{"compound": "chalcopyrite copper aluminum selenide", "space_group": "I-42d", "system": "Mg_{Cu}", "method": "r2SCAN with HSE06 band edges", "remark": "further charges may be stable", "transition level above valence band (+1/0) [eV]": 2.25, "transition level below conduction band (+1/0) [eV]": 0.03}
{"compound": "Cd2Sn2SbP3", "space_group": "C2", "system": "Nb on Sn's site", "method": "HSE06 hybrid DFT", "transition level above valence band (+1/0) [eV]": 0.32, "transition level below conduction band (+1/0) [eV]": 0.48}
{"compound": "Sr2DyNbO6", "space_group": "P21/c", "system": "Li on Sr's site", "method": "HSE06 hybrid DFT", "remark": "4f levels left out", "transition level above valence band (+1/-1) [eV]": 0.97, "transition level below conduction band (+1/-1) [eV]": 3.90}
{"compound": "YBiO3", "space_group": "R3c", "system": "interstitial H", "method": "HSE06 hybrid DFT", "remark": "further charges may be stable", "transition level above valence band (+1/-1) [eV]": 3.07, "transition level below conduction band (+1/-1) [eV]": 1.23}
{"compound": "O9 Sr4 Ta2", "space_group": "P63/m", "system": "W_{Ta}", "method": "HSE06 hybrid DFT", "transition level above valence band (+1/0) [eV]": 4.14, "transition level below conduction band (+1/0) [eV]": 1.75, "transition level above valence band (0/-1) [eV]": 4.75, "transition level below conduction band (0/-1) [eV]": 1.14}
{"compound": "CdZnSe2", "space_group": "Pmn21", "system": "Se vacancy, site 2a at 0 0.1 0.61", "method": "r2SCAN+rVV10 with HSE06 band edges", "transition level above valence band (+2/0) [eV]": 0.52, "transition level below conduction band (+2/0) [eV]": 1.33}
{"compound": "O9 Ta2 Te2", "space_group": "P21/c", "system": "Te_{Ta}, Wyckoff position 4e at (0.37, 0.0, 0.6)", "method": "HSE06 hybrid DFT", "transition level above valence band (+1/-1) [eV]": 2.74, "transition level below conduction band (+1/-1) [eV]": 1.93}
{"compound": "monoclinic zirconium(IV) oxide", "system": "Hf_{Zr}-V_{O} pair", "method": "HSE06 hybrid DFT", "transition level above valence band (+2/+1) [eV]": 3.71, "transition level below conduction band (+2/+1) [eV]": 1.50, "transition level above valence band (+1/0) [eV]": 4.01, "transition level below conduction band (+1/0) [eV]": 1.19, "transition level above valence band (0/-1) [eV]": 4.98, "transition level below conduction band (0/-1) [eV]": 0.22}
{"compound": "NASICON NaSn2(PO4)3", "space_group": "R-3c", "system": "Na_{Sn}", "method": "r2SCAN with HSE06 band edges", "transition level above valence band (-2/-3) [eV]": 3.33, "transition level below conduction band (-2/-3) [eV]": 2.03}
{"compound": "anatase titanium(IV) oxide", "space_group": "I41/amd", "system": "Cl_{i}", "method": "r2SCAN with HSE06 band edges", "remark": "further charges may be stable", "transition level above valence band (+3/+1) [eV]": 1.70, "transition level below conduction band (+3/+1) [eV]": 1.94, "transition level above valence band (+1/-1) [eV]": 2.21, "transition level below conduction band (+1/-1) [eV]": 1.42}
{"compound": "Ba3 N2 O1 Zn1", "space_group": "P4/mmm", "system": "K_{Ba}, at (0, 0, 0), Wyckoff 1a", "method": "r2SCAN with HSE06 band edges", "transition level above valence band (0/-1) [eV]": 0.00, "transition level below conduction band (0/-1) [eV]": 1.29}
{"compound": "skippenite (Bi2TeSe2)", "system": "Se_{Te}", "method": "DD-RSH-CAM", "transition level above valence band (+2/0) [eV]": 0.14, "transition level below conduction band (+2/0) [eV]": 0.94}
{"compound": "Rb5LiO2Te", "space_group": "P4/mmm", "system": "N on O's site", "method": "r2SCAN+rVV10 with HSE06 band edges", "transition level above valence band (+1/0) [eV]": 0.69, "transition level below conduction band (+1/0) [eV]": 1.26}
{"compound": "HgBeSe2", "space_group": "Pna21", "system": "Se vacancy, site 4a at 0.11 0.15 0.6", "method": "DD-RSH-CAM", "remark": "further charges may be stable", "transition level above valence band (+2/0) [eV]": 1.16, "transition level below conduction band (+2/0) [eV]": 1.08, "transition level above valence band (0/-2) [eV]": 2.04, "transition level below conduction band (0/-2) [eV]": 0.20}
{"compound": "amorphous SrTiO3", "system": "interstitial N, mean over sites", "method": "r2SCAN meta-GGA", "remark": "the same calculation in HSE06 failed its lab check; a learned potential made the glass", "transition level above valence band (+1/0) [eV]": 1.61, "transition level above valence band (0/-1) [eV]": 1.98, "transition level above valence band (-1/-2) [eV]": 2.81, "transition level above valence band (-2/-3) [eV]": 2.17, "transition level above valence band (+1/-1) [eV]": 1.79, "transition level above valence band (-1/-3) [eV]": 2.49}
{"compound": "As2 Ca1 O6", "space_group": "P-31m", "system": "N_{O}", "method": "r2SCAN with HSE06 band edges", "transition level above valence band (+1/0) [eV]": 1.16, "transition level below conduction band (+1/0) [eV]": 4.55, "transition level above valence band (0/-1) [eV]": 3.14, "transition level below conduction band (0/-1) [eV]": 2.57}